Calculations on rhombohedral Li<sub>16</sub>Mn<sub>7</sub>MoTe<sub>8</sub>O<sub>48</sub> (space group R3, no. 146) with r2SCAN+U yield a volume of the conventional unit cell (hexagonal axes) of 2285 Å³, a number of atoms in the cell of 240 and a volume per atom of 9.520 Å³.
With PET-OMat-S (machine-learned potential), we obtain for rhombohedral MnNi<sub>3</sub> (space group R-3m, no. 166) a conventional cell volume (hexagonal axes) of 405.7 Å³ and a number of atoms in the cell of 36.
With PET-OMAD-S (machine-learned potential), we obtain for tetragonal In<sub>8</sub>N<sub>7</sub>Sb (space group P-4m2, no. 115) a unit cell volume (16 atoms) of 276.5 Å³.
Calculations on NbMoN2 (space group P63/mmc) with PBE yield a conventional cell volume (8 atoms) of 83.72 Å³.
With r2SCAN+rVV10, we obtain for trigonal In<sub>4</sub>V<sub>2</sub>O<sub>7</sub> (space group P-3m1, no. 164) a unit cell volume (13 atoms) of 220.0 Å³ and a volume per atom of 16.92 Å³.
Calculations on tetragonal SiB<sub>2</sub>O<sub>5</sub> (space group I-4, no. 82) with PBE yield a unit cell volume of 808.0 Å³, a number of formula units Z of 4 and a volume per atom of 25.25 Å³.
Calculations on orthorhombic Y<sub>12</sub>Co<sub>5</sub>Hg (space group Immm, no. 71) with r2SCAN yield a unit-cell volume (Z = 2) of 886.3 Å³.
Calculations on tetragonal InSb<sub>2</sub>O<sub>4</sub>Cl (space group P4/mmm, no. 123) with optB88-vdW yield a cell volume of 127.0 Å³ and a number of formula units Z of 1.